Calculated properties

Crystal & Space group & Theory & Result \\
\hline
orthorhombic Ni₈Si₂As & #71 & r2SCAN & maximum ρλ over the transport axes 22.4 ×10⁻¹⁶ Ω m² \\
monoclinic Ba₄ONF₂ & #10 & r2SCAN & maximum ρλ over the transport axes 27.5 ×10⁻¹⁶ Ω m² \\
hexagonal Gd₂PdSi₃ & #191 & r2SCAN & maximum ρλ over the transport axes 25.2 ×10⁻¹⁶ Ω m²; spin polarization of the current 3 % \\
Al5Si & Cm & r2SCAN & maximum ρλ over the transport axes 6.39 ×10⁻¹⁶ Ω m² \\
LaMn2Si2B & P4/mmm & r2SCAN & maximum ρλ over the transport axes 23.3 ×10⁻¹⁶ Ω m²; spin polarization of the current 16 % \\
NiPdTaTe3 & P21/m & r2SCAN+rVV10 & maximum ρλ over the transport axes 262 ×10⁻¹⁶ Ω m² \\
rhombohedral K₄Ce₃InS₈ & #166 & r2SCAN+rVV10 & maximum ρλ over the transport axes 998 ×10⁻¹⁶ Ω m²; spin polarization of the current 1 % \\
monoclinic Ba₂Ca₂Ni₃C₅ & #12 & r2SCAN & maximum ρλ over the transport axes 281 ×10⁻¹⁶ Ω m² \\
PbPt2O4 & P-1 & r2SCAN & maximum ρλ over the transport axes 49.4 ×10⁻¹⁶ Ω m² \\
tetragonal Mg₂Ga₂Al & #127 & r2SCAN & maximum ρλ over the transport axes 10.8 ×10⁻¹⁶ Ω m² \\
orthorhombic NbMnAs₂ & #62 & r2SCAN & maximum ρλ over the transport axes 155 ×10⁻¹⁶ Ω m² \\
monoclinic Sc₂Au₆In & #12 & r2SCAN & maximum ρλ over the transport axes 33.8 ×10⁻¹⁶ Ω m² \\
orthorhombic MoPd₄Cu & #47 & r2SCAN & maximum ρλ over the transport axes 16.3 ×10⁻¹⁶ Ω m² \\
hexagonal Zn₅Bi & #191 & r2SCAN & maximum ρλ over the transport axes 11.3 ×10⁻¹⁶ Ω m² \\
rhombohedral Y₃Fe₂Co₇ & #166 & r2SCAN & maximum ρλ over the transport axes 19.2 ×10⁻¹⁶ Ω m²; spin polarization of the current 45 % \\
rhombohedral RhPt₂Cu & #166 & r2SCAN & maximum ρλ over the transport axes 10.2 ×10⁻¹⁶ Ω m²; spin polarization of the current 5 % \\
tetragonal HfNb₂Te₂ & #139 & r2SCAN+rVV10 & maximum ρλ over the transport axes 67.2 ×10⁻¹⁶ Ω m² \\
orthorhombic HfZrCuGe₄ & #63 & r2SCAN & maximum ρλ over the transport axes 49.7 ×10⁻¹⁶ Ω m² \\
monoclinic Ni₄IrPt₃ & #12 & r2SCAN & maximum ρλ over the transport axes 8.17 ×10⁻¹⁶ Ω m²; spin polarization of the current 32 % \\
tetragonal Nb₂PtAl & #123 & r2SCAN & maximum ρλ over the transport axes 12.5 ×10⁻¹⁶ Ω m² \\
tetragonal SrIrIn₆ & #123 & r2SCAN & maximum ρλ over the transport axes 24.1 ×10⁻¹⁶ Ω m² \\
tetragonal Y₃Cu & #123 & r2SCAN & maximum ρλ over the transport axes 76.2 ×10⁻¹⁶ Ω m² \\
orthorhombic ZrCo₆Zn₆ & #71 & r2SCAN & maximum ρλ over the transport axes 22.6 ×10⁻¹⁶ Ω m²; spin polarization of the current 51 % \\
monoclinic Ca₃La₂Pt₄ & #14 & r2SCAN & maximum ρλ over the transport axes 53.1 ×10⁻¹⁶ Ω m² \\
Y2Pt4ZnAl3 & P-4m2 & r2SCAN & maximum ρλ over the transport axes 25.8 ×10⁻¹⁶ Ω m² \\
tetragonal Sc₄Mg₃Rh & #123 & r2SCAN & maximum ρλ over the transport axes 16.0 ×10⁻¹⁶ Ω m² \\
hexagonal SrCa₂Cu₆ & #191 & r2SCAN & maximum ρλ over the transport axes 18.9 ×10⁻¹⁶ Ω m² \\
rhombohedral La₈CoRh₃ & #166 & r2SCAN & maximum ρλ over the transport axes 27.5 ×10⁻¹⁶ Ω m² \\
Au5Ga2Al2 & P-1 & r2SCAN & maximum ρλ over the transport axes 18.0 ×10⁻¹⁶ Ω m² \\
monoclinic ScHf₃S₆ & #12 & r2SCAN & maximum ρλ over the transport axes 21.5 ×10⁻¹⁶ Ω m² \\
tetragonal Ti₂TaCo₃ & #123 & r2SCAN & maximum ρλ over the transport axes 14.5 ×10⁻¹⁶ Ω m²; spin polarization of the current 38 % \\
monoclinic NiCu₂Au₂ & #12 & r2SCAN & maximum ρλ over the transport axes 9.19 ×10⁻¹⁶ Ω m² \\